InP/In0.1875Ga0.8125As0.5Sb0.5 on InP(001) by HSE06 with spin–orbit coupling → conduction band offset of In$_{0.1875}$Ga$_{0.8125}$As$_{0.5}$Sb$_{0.5}$ with respect to InP 0.087 eV, valence band offset of InP with respect to In$_{0.1875}$Ga$_{0.8125}$As$_{0.5}$Sb$_{0.5}$ -0.881 eV, calculated band gap of InP 1.384 eV, calculated band gap of In$_{0.1875}$Ga$_{0.8125}$As$_{0.5}$Sb$_{0.5}$ 0.589 eV
amorphous Si4O5N2, Cu on Si's site, mean over sites by r2SCAN (remark: the same calculation in HSE06 failed its lab check in oxides; a learned potential made the glass) → (0/-) level relative to the valence band maximum 0.47 eV, (-/2-) level relative to the valence band maximum 2.02 eV
CaMnNaO$_4$ (space group Cmcm) by r2SCAN+U → m*$_{DOS}$ (electrons) 11 m_e, conduction-band effective DOS at 300 K 9.7e+20 per cm³, separation between the lowest conduction band and the next one of the same spin 0.14 eV, m$_h$* 9.9 m_e, hole DOS effective mass 10 m_e, effective density of states for holes at T = 300 K 8.2e+20 per cm³
Po$_2$RaTl$_2$ (space group R$\bar{3}$m) by HSE06+D3 → formation energy -0.73 eV per atom
As$_2$La$_2$Ni$_2$SiSn (space group P4mm) by PBEsol+DMFT → highest long-lived on-site d-electron moment in the paramagnetic (PM) phase 0.075 Bohr magnetons, max. d-shell μ$_{inst}$ 0.979 Bohr magnetons, quasi-particle mass in units of the bare band mass 1.168
La2Pt4InGe3 (space group P-4m2) by r2SCAN → formation energy -0.99 eV per atom
PbTe (110) [Fm$\bar{3}$m]/Si (110) [Fd$\bar{3}$m] interface, coincidence cell 2 by r2SCAN+rVV10 → separation work 1.20 J m-2, closest atomic contact across the interface 2.56 Å, potential step due to the interface dipole -0.643 eV
AsBaSc (space group P4/nmm) by r2SCAN+rVV10 → abs. cross section per particle volume (small sphere in water, 400–700 nm) 14 μm²/μm³, abs. cross section per particle volume (small sphere in water, 700–1350 nm) 11 μm²/μm³
FGaO$_4$S (001) (space group C2/c), terminated by half a plane of Ga, with O beneath, from the bulk band edges by HSE06 → VBM depth below vacuum 10.66 eV
S$_6$Ta$_2$V (space group C2/m) by r2SCAN+rVV10 → exfoliation energy normalised by in-plane area 20.1 meV Å⁻², E$_{exf}$ per atom 67 meV per atom, interlayer binding energy for an energetically more favourable stacking 21.9 meV Å⁻², single-layer electronic density of states at the Fermi energy 0.31 per eV per atom, work function W of the 2D sheet 5.64 eV
HfNa$_2$O$_6$W (space group R$\bar{3}$) by MACE-MPA-0 (machine-learned potential) → shear modulus (VRH average) 33.11 GPa, modulus of elasticity (Hill average) 91.24 GPa, c$_{11}$ 226.8 GPa, c$_{12}$ 71.14 GPa, c$_{13}$ 76.72 GPa, c$_{33}$ 217.1 GPa
Bi$_3$O$_8$Re (space group Ia$\bar{3}$) by HSE06 → formation energy -1.23 eV per atom
LiS$_7$Se (space group Cm) by HSE06+D3(BJ) → calculated VBM–CBM gap 0.00 eV
KVO$_2$(SeO$_4$)·3H$_2$O (space group P2$_1$) by r2SCAN → elastic stiffness constant C$_{44}$ 13.3 GPa, elastic stiffness constant C$_{55}$ 17.2 GPa, elastic stiffness constant C$_{66}$ 17.6 GPa, elastic stiffness constant C$_{15}$ -3.8 GPa, elastic stiffness constant C$_{25}$ -2.5 GPa, elastic stiffness constant C$_{35}$ 3.4 GPa
half-Heusler BiDyPd, bismuth vacancy by r2SCAN with HSE06 band edges → no. of unpaired e⁻ (charge +1) 0.00, no. of unpaired e⁻ (charge 0) 1
AlN$_3$ScY (space group P3m1) by PBEsol → bulk modulus B 203 GPa